We ran DFT (r2SCAN) on Sr2NiZrO6 (R-3) and found that its total spin moment per formula unit is 0.00 μB.
When CoCu (#65) is calculated with DFT (LDA) (remark: another spin order may be lower), the total spin moment per formula unit is 1.57 μB.